Simulation summary

CdPt2Se3 (P-3m1) by PET-OMat-S (machine-learned potential) → unit cell volume 261.3 Å³, number of atoms in the cell 12
Sb2Se7Si (P2_1) by r2SCAN+rVV10 → cell volume (Z = 2) 583.4 Å³
BaHgO2 (P3121) by vdW-DF2 → volume of the unit cell 259.1 Å³, number of atoms in the cell 12
Dy3GaNiS7 (P6_3) by DFT-PBE → unit-cell volume (Z = 2) 488.4 Å³, volume per atom 20.35 Å³
AlAsIn2Sb2 (I-4m2) by DFT (LDA) → unit cell volume (Z = 2) 354.4 Å³
NiRu5Sc6 (Immm) by DFT-r2SCAN → volume of the conventional unit cell (Z = 2) 387.8 Å³, volume per atom 16.16 Å³
Br6N2TaTl (I-4m2) by r2SCAN+rVV10 → unit cell volume 564.6 Å³, number of formula units Z 2
CdSb2Sn (P2_1/c) by r2SCAN+rVV10 → unit cell volume 512.5 Å³, number of atoms in the cell 16, volume per atom 32.03 Å³
BaGa2Se6Si (P1) by DFT-r2SCAN → unit cell volume (Z = 1) 269.3 Å³
Al2GaP3 (P3m1) by DFT-PBEsol → unit cell volume (6 atoms) 122.1 Å³
CoRuP2 (Pmn21) by DFT-r2SCAN → volume of the conventional unit cell 100.2 Å³, number of formula units Z 2
AgCuPt (P3m1) by optB88-vdW → cell volume 45.60 Å³, number of formula units Z 1, volume per atom 15.20 Å³
Ga3Nb (I4/mmm) by DFT-r2SCAN → cell volume V 125.4 Å³, number of atoms in the cell 8
GeP4Si2 (P-1) by r2SCAN+rVV10 → unit cell volume (Z = 10) 1176 Å³
PdSSi (Pca2_1) by MS-B86bl → volume of the conventional unit cell (12 atoms) 196.2 Å³
CuNiSb2 (P-3m1) by PET-OMat-S (machine-learned potential) → conventional cell volume 74.91 Å³, number of atoms in the cell 4, volume per atom 18.73 Å³
rutile GeO2 (P4_2/mnm) by DFT-r2SCAN → unit cell volume (6 atoms) 56.48 Å³
Ag3Cs4CuPo4 (I-42m) by r2SCAN+D3(BJ)-ATM → volume of the conventional unit cell 878.9 Å³, number of formula units Z 2
pseudobrookite-type Ga2O5Ti by r2SCAN+rVV10 → volume of the unit cell 352.3 Å³, number of formula units Z 4
AlO4Sb (P3_221) by SevenNet-l3i5 (machine-learned potential) → volume of the conventional unit cell 289.8 Å³, number of atoms in the cell 18, volume per atom 16.10 Å³
In2Ga2AlN5 (R3m) by PET-OMat-S (machine-learned potential) → unit cell volume (hexagonal axes, 30 atoms) 324.2 Å³
Ag4Lu (I4/m) by DFT-r2SCAN → unit cell volume (Z = 2) 186.1 Å³
GeNTi2 (R-3m) by DFT-HSE06 → volume of the conventional unit cell (hexagonal axes, Z = 3) 153.6 Å³
Ca2O6ReTc (R-3) by DFT-r2SCAN → cell volume V (hexagonal axes, 30 atoms) 351.9 Å³, volume per atom 11.73 Å³
rocksalt MnSe by DFT-r2SCAN → cell volume 159.5 Å³, number of formula units Z 4
Mg5S2Se2Te (R3m) by PET-MAD-S 1.6 (machine-learned potential) → unit cell volume (hexagonal axes, 30 atoms) 783.9 Å³
F6K2NiPd (R32) by r2SCAN+U → unit-cell volume (hexagonal axes) 846.6 Å³, number of formula units Z 6
CoCuIn2 (P4/mmm) by DFT-HSE06 (remark: not the ground state; doubtful: it relaxed to a cell whose proportions differ from the given one's by over 8%) → unit-cell volume (4 atoms) 69.85 Å³
PtRu2Zr3 (P4/mmm) by DFT-r2SCAN → cell volume V (Z = 1) 106.7 Å³
BiHInRb (R3m) by r2SCAN+rVV10 → cell volume (hexagonal axes, 12 atoms) 378.5 Å³
As2KPt4Si (P4/mmm) by DFT-r2SCAN → cell volume V (Z = 1) 159.0 Å³, volume per atom 19.88 Å³
In2S2Te (Immm) by DFT-PBEsol → cell volume V (Z = 2) 268.0 Å³